First-principles data

r2SCAN meta-GGA run on chalcopyrite CuAlS2 (I-42d) finished: coefficient of thermal expansion (CTE) in the a direction at room temperature = 10.1 10⁻⁶/K, α_b (300 K) = 10.1 10⁻⁶/K, lattice thermal expansion coefficient (1/c)(dc/dT) at room temperature = 4.6 10⁻⁶/K
HSE06+SOC run on La6MgGe2S14 (P3), positive charge carriers (holes) finished: maximum power factor divided by relaxation time at room temperature = 4.3 ×10¹⁰ W/(m K² s), maximum power factor divided by relaxation time at 600 K = 11 ×10¹⁰ W/(m K² s), maximum power factor divided by relaxation time at 900 K = 15 ×10¹⁰ W/(m K² s)
DFT (PBEsol) run on ordered K0.5Rb0.5CdIrCl6 (C2), +1% [100] uniaxial strain finished: E(ε) − E(0) = 0.021 meV/atom, σ (uniaxial, tension positive) = 0.145 GPa
r²SCAN+rVV10 run on BaCu2O4 (Cmmm) finished: mass density = 5.09 g/cc, formation energy ΔE_cp relative to the most competing phases = -59 meV/atom, E_coh per atom = 4.60 eV atom⁻¹
r2SCAN meta-GGA run on Nb2(PO4)3 (C2/c) finished: shear modulus = 34.4 GPa, E-modulus = 90.8 GPa, Poisson's ratio (μ) = 0.32, mass density = 3.18 g/cc, bulk modulus B = 67.8 GPa, universal anisotropy factor A_U = 2.6
r²SCAN+U run on Ba2La2Cu2Ti2O11 (P4/mmm) finished: avg. Bader charge (Ba) = 1.59 e, avg. Bader charge (La) = 2.15 e, avg. Bader charge (Cu) = 1.10 e, avg. Bader charge (Ti) = 2.36 e, avg. Bader charge (O) = -1.31 e
r2SCAN meta-GGA run on CoGaV3Se8 (R3m) (remark: without LO-TO splitting) finished: highest-frequency Γ mode without LO–TO splitting = 338 cm^-1
r²SCAN+rVV10 run on CsNa2SbSe4 (I-42m), (101)-oriented surface finished: surface energy per unit area = 0.3 J m-2